Computed values

Sr8RuIr3O16 (I-4); r2SCAN meta-GGA; per-atom electron population of the occupied Ru(4d) states 5.8; barycentre of the filled part of the Ru 4d band referenced to the Fermi energy -4.61 eV; per-atom electron population of the occupied Ir(5d) states 6.8; barycentre of the filled part of the Ir 5d band referenced to the Fermi energy -3.62 eV; per-atom electron population of the occupied O(2p) states 5.1; barycentre of the filled part of the O 2p band referenced to the Fermi energy -3.95 eV
Y4PtGa12 (Im-3m), Sn substituting for Ga (12-fold site), sublattice concentration 1/24; BEEF-vdW (remark: doubtful: it includes the strain energy of another functional's geometry); ΔE_sub 0.6 eV
Cs3Sn2I9 (P-3m1); r²SCAN+rVV10; electric field gradient (EFG) V_zz at tin nuclei -1.92 ×10²¹ V/m²; Sn quadrupolar asymmetry parameter η_Q 0.00
Y5ZrSb6 (C2/m); r²SCAN+rVV10; DOS at E_F with SOC 0.23 per eV per atom
FrICl6 (R-3m); r²SCAN+rVV10; elastic constant C11 24.5 GPa; elastic constant C12 9.5 GPa; elastic constant C13 5.5 GPa; elastic constant C33 33.6 GPa; elastic constant C44 2.9 GPa; elastic constant C14 -0.9 GPa
Li2GaAlSe4 (I-4), temperature: 300 K; r2SCAN meta-GGA; lattice thermal conductivity 10 W m⁻¹ K⁻¹; lattice thermal conductivity without isotope scattering 10 W m⁻¹ K⁻¹; κ_lat (grain size 100 nm) 4.7 W m⁻¹ K⁻¹; lattice thermal diffusivity (D_lat) 6.3 mm²/s; C_V 1.60 MJ/(m³ K); heat-capacity-weighted anharmonic phonon linewidth as a percentage of frequency 1.0
VWMo3 (Cmcm); r2SCAN meta-GGA; volume-specific absorption cross-section σ_abs/V of a small sphere in H₂O (400–700 nm) 10 μm²/μm³; volume-specific absorption cross-section σ_abs/V of a small sphere in H₂O (700–1350 nm) 3.9 μm²/μm³
molybdenum diphosphide (Cmc2_1); r2SCAN meta-GGA; EPC constant λ 0.18; relative contribution of the three lowest phonon branches to λ 22 %; SC transition temperature (Tc) 0.00 K; anisotropic superconducting transition temperature 0.00 K; Sommerfeld constant γ including the electron-phonon factor (1 + λ) 1.4 mJ/(K² mol of formula units); sum of the spin-up and spin-down DOS at the Fermi energy 0.17 per eV per atom